Simulation summary

formula, symmetry, system, method, remark, result
Pb4BiO4(PO4), "P-1, No. 2", -, r2SCAN+rVV10, -, bulk over shear modulus 1.93; longitudinal sound speed 3.28 km/s; transverse sound speed 1.81 km/s; mean sound speed 2.02 km/s; Debye temperature 236 K; minimum lattice thermal conductivity 0.59 W/(m K)
C6H8CdClO3P, "C2/c, No. 15", -, r2SCAN+rVV10, -, nearest neighbours (H–O) 0.97 Å; nearest neighbours (H–C) 1.08 Å; nearest neighbours (C–C) 1.39 Å; nearest neighbours (H–P) 1.41 Å; nearest neighbours (P–O) 1.52 Å; nearest neighbours (Cd–O) 2.25 Å
ordered Cs0.5K1.5TlBr3, "C2/m, No. 12", -, r2SCAN+rVV10, -, "electrons per atom (filled shells, Tl 6p) 0.8; electrons per atom (filled shells, Br 4p) 5.6; band centre from the valence band top (filled shells, Br 4p) -1.17 eV"
La4In3Sn, "Pmm2, No. 25", -, r2SCAN meta-GGA, -, plasma frequency 2.25 eV; rms Fermi velocity 3.29 ×10⁵ m/s; resistivity times mean free path 33.9 ×10⁻¹⁶ Ω m²; lowest plasma frequency 1.53 eV; highest plasma frequency 3.08 eV; resistivity times mean free path along best axis 18.4 ×10⁻¹⁶ Ω m²
ScSCl, "Pmmn, No. 59", "free-standing 2D crystal, number of layers: 1", TPSS, -, surface electron affinity 4.52 eV
TbPdSn, "Pnma, No. 62", -, r2SCAN meta-GGA, -, states at Fermi level with spin-orbit coupling 0.45 per eV per atom
Mn2Fe3Ga3, "Pmmm, No. 47", -, r2SCAN meta-GGA, -, interband ε2 (0.5 eV) 62; interband ε2 (0.75 eV) 47; interband ε2 (1 eV) 33; interband ε2 (1.25 eV) 25; interband ε2 (1.5 eV) 22; interband ε2 (2 eV) 19
Li2BaIrCl8, "P-1, No. 2", -, r2SCAN+rVV10, -, mean electron mass 9.10 m_e
KNaMoO2F4, "P4/nmm, No. 129", -, r2SCAN meta-GGA, has imaginary modes, most imaginary phonon frequency -102 cm-1; highest phonon frequency 956 cm-1; highest longitudinal phonon frequency at gamma 956 cm-1
Zn2HfPbO6, R3, -, SevenNet-0 (machine-learned potential), -, shear modulus (Hill average) 52.03 GPa; Young's modulus (Hill average) 139.0 GPa; elastic constant C11 235.8 GPa; elastic constant C12 122.8 GPa; elastic constant C13 94.25 GPa; elastic constant C33 188.9 GPa
RaNpO3, "Imma, No. 74", -, r2SCAN meta-GGA, -, net moment 0.00 μB/atom
Hg2CdSTe2, "Cm, No. 8", -, Stillinger-Weber (force field), without LO-TO splitting, top optical phonon 332 cm-1
Ac3Mg2TaO9, "P-3m1, No. 164", -, HSE06 hybrid DFT, -, calculated band gap 4.87 eV
Cs2Au2HfSe3S, "P1, No. 1", in the Cs2Ag2HfSe3S lattice, GGA-PBEsol, without LO-TO splitting, top optical phonon 341 cm-1
RbCeMnS3, "Cmcm, No. 63", -, HSE06 hybrid DFT, -, calculated least direct gap 3.12 eV
CaSnIrO6, "P-31c, No. 163", T/K = 300, r2SCAN meta-GGA, -, median speed (heat carriers along the best direction) 2.2 km/s; median lifetime (heat carriers along the best direction) 13 ps
NaV(SO4)2, C2/m, -, r2SCAN+U, without LO-TO splitting, top optical phonon 1313 cm-1
Ta3W2Mo, "P4/mmm, No. 123", -, GGA-PBEsol, -, phonon-limited resistivity at 300 K 5.4 μΩ cm
LiBa2UTe5, Cmc21, -, r2SCAN+rVV10 shifted to the HSE06 gap, -, refractive index at long wavelengths 3.27; electronic permittivity 10.7; refractive index at 589 nm 2.70; birefringence at long wavelengths 0.388; birefringence at 589 nm 0.392; onset of direct absorption at 1 per μm 0.62 eV
CuC2N3, Cmcm, Mg on Cu's site, r2SCAN+rVV10 with HSE06 band edges, -, transition level above valence band (+1/0) 3.17 eV; transition level below conduction band (+1/0) 0.23 eV; transition level above valence band (0/-1) 3.30 eV; transition level below conduction band (0/-1) 0.10 eV
HfIr2Pt, P4/mmm, -, r2SCAN meta-GGA, -, colour CIELAB (L*) 73; colour CIELAB (a*) 7; colour CIELAB (b*) -5; colour CIELAB (C*) 9
PtSSe/PbI2 bilayer, -, -, HSE06 with r2SCAN's spin-orbit shift, -, calculated lower sheet's gap 2.54 eV; calculated upper sheet's gap 2.11 eV
ML PtS2/Pt(100), -, -, r2SCAN+rVV10 with HSE06 band edges, "this method failed a lab check: a barrier's change between two contacts, against spectra", electron barrier 1.20 eV; hole barrier 1.45 eV
Hg2AlSbCl4, "Pbcn, No. 60", -, r2SCAN+rVV10, -, field gradient Vzz (Al) -0.60 ×10²¹ V/m²; field gradient's asymmetry (Al) 0.41; quadrupole coupling size (Al) 2.12 MHz; highest NQR line (Al) 0.616 MHz; field gradient Vzz (Sb) 3.30 ×10²¹ V/m²; field gradient's asymmetry (Sb) 0.66
ordered Sc0.25In0.25Al0.5N, "P-4m2, No. 115", -, GGA-PBEsol, -, lowest optical phonon at the zone centre (negative if imaginary) 117.8 cm⁻¹; mean electronic relative permittivity 5.978; long-wavelength refractive index (mean over directions) 2.445; birefringence (extraordinary less ordinary index) 0.033
ZrSn2S4Se2, Cm, -, r2SCAN+D3(BJ), -, volume 24.3 Å³/atom
Ca3ZrSi2O9, P21/c, -, r2SCAN meta-GGA, -, electron density of states mass 6.2 m_e; effective density of conduction states at 300 K 3.9e+20 per cm³; distance to the next conduction band 0.00 eV; hole mass 5.1 m_e; hole density of states mass 6.2 m_e; effective density of valence states at 300 K 3.9e+20 per cm³
Cd3Te2S, Cc, -, G0W0@r2SCAN (with r2SCAN's spin-orbit coupling added), -, calculated least direct gap by G0W0 with spin-orbit coupling 1.52 eV; calculated excess of the least direct gap over the band gap by G0W0 with spin-orbit coupling 0.00 eV
PdCu3(100) on top of Ni2Si(100), -, -, r2SCAN+rVV10, -, work of separation 3.71 J/m²; shortest distance across 2.39 Å; contact potential 0.16 eV
FePtNi, "P-6m2, No. 187", -, EAM (force field), -, bulk modulus 218 GPa
Ag4Ga5Al, P2/m, -, r2SCAN meta-GGA, -, resistivity times mean free path along worst axis 18.2 ×10⁻¹⁶ Ω m²
LaAuSi2, Cmcm, -, r2SCAN meta-GGA, -, width of hyperbolic range 0.00 eV; mean interband ε2 from 800 to 2500 nm 39